Calculated properties

Cd$_4$Sn$_2$Se$_3$S$_5$ (Pm) by HSE06 => cell volume 396.8 Å³, number of formula units Z 1
Ca$_8$CuZn$_2$ (Cm) by r2SCAN => unit cell volume 743.2 Å³, number of formula units Z 2, volume per atom 33.78 Å³
Zn$_3$HgSn$_8$ (Pm$\bar{3}$m) by optB88-vdW => volume of the unit cell (12 atoms) 322.8 Å³, volume per atom 26.90 Å³
La$_{12}$Ni$_6$Cd (Im$\bar{3}$) by PBE => unit cell volume 1068 Å³, number of atoms in the cell 38, volume per atom 28.10 Å³
Mn$_2$IrRu$_2$PtAl$_2$ (P$\bar{4}$m2) by SevenNet-0 (machine-learned potential) => unit cell volume 111.1 Å³, number of atoms in the cell 8, volume per atom 13.88 Å³
InO (I4/mmm) by PET-OMat-S+D3(BJ) (machine-learned potential) => volume of the conventional unit cell (Z = 4) 148.6 Å³
Pt$_2$CoNi$_3$Cu$_2$Ru$_8$ (I4mm) by PBEsol => unit cell volume (32 atoms) 404.5 Å³
TlLuNb$_6$Cl$_{18}$ (R3) by r2SCAN => conventional cell volume (hexagonal axes, Z = 3) 1925 Å³, volume per atom 24.68 Å³